Calculated properties

Boltzmann equation in PET-MAD, on a structure that the potential relaxed and DFT didn't run on HfWRe2N6 [C2221], temperature: 300 finished: MLIP-BTE ⟨κ_lat⟩ at 300 K = 20.73 W/(m K), lattice thermal conductivity along the most conductive direction at 300 K from the Boltzmann transport equation with a machine-learned potential = 26.29 W/(m K), lattice contribution to the thermal conductivity at 300 K, minimized over direction (Boltzmann equation, ML interatomic potential) = 10.29 W/(m K), anisotropy factor κ_lat(max)/κ_lat(min) at T = 300 K from the BTE with MLIP force constants = 2.55, isotopically pure mean κL at 300 K (MLIP, BTE) = 21.40 W/(m K), average fractional linewidth Γ/ω at T = 300 K from the phonon BTE with an ML potential = 0.47 %
Boltzmann equation in PET-MAD, on a structure that the potential relaxed and DFT didn't run on TiSn2O6 [P42/mnm], temperature: 300 finished: MLIP-BTE ⟨κ_lat⟩ at 300 K = 19.00 W/(m K), lattice thermal conductivity along the most conductive direction at 300 K from the Boltzmann transport equation with a machine-learned potential = 19.82 W/(m K), lattice contribution to the thermal conductivity at 300 K, minimized over direction (Boltzmann equation, ML interatomic potential) = 18.58 W/(m K), anisotropy factor κ_lat(max)/κ_lat(min) at T = 300 K from the BTE with MLIP force constants = 1.07, isotopically pure mean κL at 300 K (MLIP, BTE) = 19.49 W/(m K), average fractional linewidth Γ/ω at T = 300 K from the phonon BTE with an ML potential = 1.30 %
Boltzmann equation in PET-OMat, on a structure that the potential relaxed and DFT didn't run on FNi2O4P [P21/c], temperature: 300 finished: MLIP-BTE ⟨κ_lat⟩ at 300 K = 1.22 W/(m K), lattice thermal conductivity along the most conductive direction at 300 K from the Boltzmann transport equation with a machine-learned potential = 1.31 W/(m K), lattice contribution to the thermal conductivity at 300 K, minimized over direction (Boltzmann equation, ML interatomic potential) = 1.10 W/(m K), anisotropy factor κ_lat(max)/κ_lat(min) at T = 300 K from the BTE with MLIP force constants = 1.20, isotopically pure mean κL at 300 K (MLIP, BTE) = 1.22 W/(m K), average fractional linewidth Γ/ω at T = 300 K from the phonon BTE with an ML potential = 5.86 %
Boltzmann equation in PET-MAD, on a structure that the potential relaxed and DFT didn't run on iridium gallium silicide IrGaSi [Aea2], temperature: 300 finished: MLIP-BTE ⟨κ_lat⟩ at 300 K = 4.40 W/(m K), lattice thermal conductivity along the most conductive direction at 300 K from the Boltzmann transport equation with a machine-learned potential = 4.58 W/(m K), lattice contribution to the thermal conductivity at 300 K, minimized over direction (Boltzmann equation, ML interatomic potential) = 4.30 W/(m K), anisotropy factor κ_lat(max)/κ_lat(min) at T = 300 K from the BTE with MLIP force constants = 1.06, isotopically pure mean κL at 300 K (MLIP, BTE) = 4.42 W/(m K), average fractional linewidth Γ/ω at T = 300 K from the phonon BTE with an ML potential = 1.10 %
Boltzmann equation in PET-MAD, on a structure that the potential relaxed and DFT didn't run on RuSTe [P213], temperature: 300 finished: MLIP-BTE ⟨κ_lat⟩ at 300 K = 13.93 W/(m K), lattice thermal conductivity along the most conductive direction at 300 K from the Boltzmann transport equation with a machine-learned potential = 13.93 W/(m K), lattice contribution to the thermal conductivity at 300 K, minimized over direction (Boltzmann equation, ML interatomic potential) = 13.93 W/(m K), anisotropy factor κ_lat(max)/κ_lat(min) at T = 300 K from the BTE with MLIP force constants = 1.00, isotopically pure mean κL at 300 K (MLIP, BTE) = 14.59 W/(m K), average fractional linewidth Γ/ω at T = 300 K from the phonon BTE with an ML potential = 0.37 %
Boltzmann equation in PET-MAD, on a structure that the potential relaxed and DFT didn't run on cobalt gallium oxide CoGaO3 [C2/m], temperature: 300 finished: MLIP-BTE ⟨κ_lat⟩ at 300 K = 41.84 W/(m K), lattice thermal conductivity along the most conductive direction at 300 K from the Boltzmann transport equation with a machine-learned potential = 65.76 W/(m K), lattice contribution to the thermal conductivity at 300 K, minimized over direction (Boltzmann equation, ML interatomic potential) = 25.02 W/(m K), anisotropy factor κ_lat(max)/κ_lat(min) at T = 300 K from the BTE with MLIP force constants = 2.63, isotopically pure mean κL at 300 K (MLIP, BTE) = 42.61 W/(m K), average fractional linewidth Γ/ω at T = 300 K from the phonon BTE with an ML potential = 0.55 %
Boltzmann equation in PET-MAD, on a structure that the potential relaxed and DFT didn't run on YZnAsO [R-3m], temperature: 300 finished: MLIP-BTE ⟨κ_lat⟩ at 300 K = 5.34 W/(m K), lattice thermal conductivity along the most conductive direction at 300 K from the Boltzmann transport equation with a machine-learned potential = 6.00 W/(m K), lattice contribution to the thermal conductivity at 300 K, minimized over direction (Boltzmann equation, ML interatomic potential) = 4.01 W/(m K), anisotropy factor κ_lat(max)/κ_lat(min) at T = 300 K from the BTE with MLIP force constants = 1.49, isotopically pure mean κL at 300 K (MLIP, BTE) = 5.39 W/(m K), average fractional linewidth Γ/ω at T = 300 K from the phonon BTE with an ML potential = 2.70 %
Boltzmann equation in PET-MAD, on a structure that the potential relaxed and DFT didn't run on SrPt4Ge6P6 [R-3], temperature: 300 finished: MLIP-BTE ⟨κ_lat⟩ at 300 K = 13.88 W/(m K), lattice thermal conductivity along the most conductive direction at 300 K from the Boltzmann transport equation with a machine-learned potential = 14.24 W/(m K), lattice contribution to the thermal conductivity at 300 K, minimized over direction (Boltzmann equation, ML interatomic potential) = 13.70 W/(m K), anisotropy factor κ_lat(max)/κ_lat(min) at T = 300 K from the BTE with MLIP force constants = 1.04, isotopically pure mean κL at 300 K (MLIP, BTE) = 14.15 W/(m K), average fractional linewidth Γ/ω at T = 300 K from the phonon BTE with an ML potential = 0.41 %
Boltzmann equation in PET-MAD, on a structure that the potential relaxed and DFT didn't run on CdCsP3SnZn [Ama2], temperature: 300 finished: MLIP-BTE ⟨κ_lat⟩ at 300 K = 4.11 W/(m K), lattice thermal conductivity along the most conductive direction at 300 K from the Boltzmann transport equation with a machine-learned potential = 4.39 W/(m K), lattice contribution to the thermal conductivity at 300 K, minimized over direction (Boltzmann equation, ML interatomic potential) = 3.61 W/(m K), anisotropy factor κ_lat(max)/κ_lat(min) at T = 300 K from the BTE with MLIP force constants = 1.21, isotopically pure mean κL at 300 K (MLIP, BTE) = 4.15 W/(m K), average fractional linewidth Γ/ω at T = 300 K from the phonon BTE with an ML potential = 1.86 %
Boltzmann equation in PET-MAD, on a structure that the potential relaxed and DFT didn't run on magnesium aluminum oxide MgAl2O4 [Fd-3m], temperature: 300 finished: MLIP-BTE ⟨κ_lat⟩ at 300 K = 33.72 W/(m K), lattice thermal conductivity along the most conductive direction at 300 K from the Boltzmann transport equation with a machine-learned potential = 33.72 W/(m K), lattice contribution to the thermal conductivity at 300 K, minimized over direction (Boltzmann equation, ML interatomic potential) = 33.72 W/(m K), anisotropy factor κ_lat(max)/κ_lat(min) at T = 300 K from the BTE with MLIP force constants = 1.00, isotopically pure mean κL at 300 K (MLIP, BTE) = 34.18 W/(m K), average fractional linewidth Γ/ω at T = 300 K from the phonon BTE with an ML potential = 0.79 %; vs expt.: thermal conductivity 14.6 W/(m K) (spinel, 300 K)